KNaAl2Te2Se2 (C2/c) was studied in r2SCAN+rVV10, where its volume of the conventional unit cell equals 1947 Å³ and its number of formula units Z equals 8.
V6O (P-31m) was studied in PET-OMat-S (machine-learned potential), where its unit cell volume (Z = 1) equals 110.4 Å³.
Within PBEsol, W2Al5 (P4/mbm) is found to have a volume of the conventional unit cell of 225.4 Å³, a number of formula units Z of 2 and a volume per atom of 16.10 Å³.
PbZrO3 (R3c) was studied in r2SCAN, where its unit-cell volume (hexagonal axes) equals 437.1 Å³ and its number of formula units Z equals 6.
Within PBEsol, Ba2MnN3 (P-1) is found to have a volume of the unit cell (12 atoms) of 204.4 Å³.
Within HSE06, MgCdY6Si4 (P4/mmm) is found to have a volume of the unit cell of 280.4 Å³ and a number of formula units Z of 1.
ordered Ge0.5Si0.5O2 (Pc) was studied in PBE, where its conventional cell volume (12 atoms) equals 190.2 Å³.
P2O2Se (I4/mmm) was studied in SevenNet-0 (machine-learned potential), where its conventional cell volume equals 117.1 Å³ and its number of atoms in the cell equals 10.
FeIr4Ge3 (P4/mmm) was studied in r2SCAN (remark: doubtful), where its unit cell volume (Z = 1) equals 113.7 Å³.
Within r2SCAN+rVV10, La2Sn2O5 (P2/c) is found to have a cell volume (18 atoms) of 329.2 Å³.
Within PBE, MoSiC2 (P-4m2) is found to have a volume of the conventional unit cell of 47.47 Å³ and a number of formula units Z of 1.
Within r2SCAN+rVV10, CuSn2As3 (Cc) is found to have a unit cell volume of 605.5 Å³ and a number of atoms in the cell of 24.
Within LDA, CSi3 (Pmn21) is found to have a cell volume V of 111.7 Å³, a number of atoms in the cell of 8 and a volume per atom of 13.97 Å³.
Within r2SCAN, VSiAs (P4/nmm) is found to have a unit cell volume of 85.44 Å³, a number of formula units Z of 2 and a volume per atom of 14.24 Å³.
AsPTe3 (Cm) was studied in LDA, where its volume of the conventional unit cell equals 531.9 Å³, its number of atoms in the cell equals 20 and its volume per atom equals 26.60 Å³.
Within PBE, KTlPo (F-43m) is found to have a volume of the unit cell of 563.6 Å³ and a number of atoms in the cell of 12.
B4P2AsSb (P3m1) was studied in GFN1-xTB (tight binding), where its unit cell volume equals 106.9 Å³ and its number of formula units Z equals 1.
ordered Zr3Ga0.5Al0.5 (P-6m2) was studied in MACE-MPA-0 (machine-learned potential), where its unit-cell volume equals 166.4 Å³ and its number of atoms in the cell equals 8.
Within PBE, potassium hexafluorotitanate(IV) (P-3m1) is found to have a cell volume V (9 atoms) of 140.9 Å³.
Within BEEF-vdW, TiCu3 (P4/mmm) is found to have a unit-cell volume of 53.59 Å³, a number of atoms in the cell of 4 and a volume per atom of 13.40 Å³.
TlInAl2Po4 (P4/nbm) was studied in PBEsol, where its cell volume (16 atoms) equals 498.6 Å³.
Within PBE, In4P2AsSb (R3m) is found to have a cell volume (hexagonal axes) of 711.0 Å³, a number of formula units Z of 3 and a volume per atom of 29.63 Å³.
β-quartz germanium oxide was studied in r2SCAN, where its unit cell volume (Z = 3) equals 147.0 Å³ and its volume per atom equals 16.33 Å³.
SiGe2C (P3m1) was studied in rev-vdW-DF2, where its unit cell volume equals 145.1 Å³ and its number of formula units Z equals 2.